Simulation summary

## As2 In1 O8 Sc1 (I-4m2, tetragonal), T/K = 300
r²SCAN results
frequency below which heat is carried (50%): 78 cm-1
frequency below which heat is carried (90%): 205 cm-1